| Compound | Space group | Case | Theory | Remark | Result | observed |
|---|---|---|---|---|---|---|
| Sm3DyO6 | R-3 | - | r2SCAN | - | density-of-states mass of conduction electrons 0.47 m_e; conduction-band effective DOS at room temperature 8e+18 cm⁻³; gap to the next-higher conduction band 0.55 eV; valence-band hole effective mass 6.0 m_e; hole density-of-states effective mass 12 m_e; effective density of states for holes at room temperature 1.1e+21 cm⁻³ | - |
| C4H5O3F3 | C2 | - | r2SCAN+rVV10 | - | hole mass along the b-axis 5.0 m_e; mh* normal to the bc plane 19 m_e; hole effective mass along c 45 m_e | - |
| monoclinic BaSrC2O6 | C2/c | - | r2SCAN | - | EFG Vzz (Ba) -2.84 ×10²¹ V/m²; η of the EFG at Ba 0.94; magnitude of the Ba quadrupole coupling constant 16.2 MHz; highest zero-field quadrupole resonance frequency of the Ba nuclei 9.23 MHz; EFG Vzz (Sr) -2.08 ×10²¹ V/m²; η of the EFG at Sr 0.26 | - |
| tetragonal AgTmTe2 | - | holes | r2SCAN with spin–orbit coupling | The undoped crystal's own electrons and holes change the coefficient by 10 μV/K or more up to 10¹⁸ per cm³ at 900 K, and the second set's often at heavier doping and lower temperature too. Those values hang on the gap, and on giving electrons and holes the same relaxation time. r2SCAN usually makes a gap too narrow. In the DFT code and without spin-orbit coupling, HSE06 gives these bands a gap of 1.40 eV | maximum PF/τ at room temperature with a Seebeck coefficient of at least 100 μV/K in magnitude 5.3 ×10¹⁰ W/(m K² s); maximum PF/τ at 600 K with a Seebeck coefficient of at least 100 μV/K in magnitude 19 ×10¹⁰ W/(m K² s) | - |
| hexagonal Sn3La5As | P63/mcm | - | r2SCAN | - | K0 53 GPa | - |
| film of Rh2Si on Si (001), with Ge segregated at the interface | - | - | r2SCAN | - | specific interface energy γi 0.47 J m⁻² | - |
| TiAl (101) on top of trigonal Si3N4 (10-10) | - | - | r2SCAN+rVV10 with HSE06 band edges | this method failed a lab check: a barrier's change between two metals on one substrate | electron injection barrier 3.66 eV; hole injection barrier 2.48 eV | - |
| SnInAu2 | - | (11-20) thin film, film thickness ~8 Å, plane indexed on the ordered lattice, Bi replacing the outermost In atoms | r2SCAN | - | E_vac − EF 4.17 eV | - |
| orthorhombic barium metatantalate | Pbam | holes | r2SCAN with spin–orbit coupling | - | 600 K Seebeck coefficient when doped to 1e+18 carriers per cubic centimeter 755 μV K⁻¹; 600 K Seebeck coefficient when doped to 1e+19 carriers per cubic centimeter 557 μV K⁻¹; 600 K Seebeck coefficient when doped to 1e+20 carriers per cubic centimeter 360 μV K⁻¹; 600 K Seebeck coefficient when doped to 1e+21 carriers per cubic centimeter 174 μV K⁻¹ | - |
| BeHgS2 | Cm | +1.5% biaxial strain in the (001) plane, other dimensions held | PBEsol | - | minimum optical phonon frequency ω_min at the Γ point (imaginary modes negative) 26.16 cm⁻¹ | - |
| thortveitite (scandium disilicate) | C2/m | - | r2SCAN+D3(BJ)-ATM | - | minimum optical phonon frequency ω_min at the Γ point (imaginary modes negative) 138.9 cm⁻¹; average high-frequency dielectric constant 3.335; isotropically averaged refractive index n(λ → ∞) 1.826 | refractive index 1.756 (thortveitite, single crystal, at 589 nm, least principal value) |
| K2TlInCl8 | I-4 | at 2 GPa | r2SCAN | - | average volume per atom 27.6 Å^3/atom | - |
| orthorhombic GaHf2Ge3 | Amm2 | - | r2SCAN | - | unscreened Drude plasma frequency ħω_p 4.21 eV; smallest principal value of unscreened ħω_p 3.20 eV; lowest plasmon energy 18.19 eV; solar absorptivity of the opaque material 44 %; luminous transmittance of a 10 nm thick film 17 %; width of the hyperbolic frequency range 0.00 eV | - |
| tetragonal SrTe3 | P-421m | - | r2SCAN+rVV10 shifted to the HSE06 gap | - | computed onset–gap separation (E_onset − E_gap) 0.31 eV; E_onset (direct absorption, α = 10/μm) 1.96 eV; 589 nm absorption coefficient due to k-conserving transitions 20 per μm; η_max of an ideal 0.5 μm thick solar cell (direct transitions only) 23.5 % | - |
| tetragonal CdCo2Fe | P4/mmm | - | PBEsol+DMFT | - | max. long-lived d moment (PM state) 2.451 Bohr magnetons; largest instantaneous d-shell moment m_inst 2.668 Bohr magnetons | - |
| CaS3O10 | P21/c | C on O's site, site 4e at 0.18 0.65 0.35, in the growth that favours it most | r2SCAN with HSE06 band edges | further charges may be stable | charge-state 0 formation energy (EF at the VB maximum) 3.62 eV | - |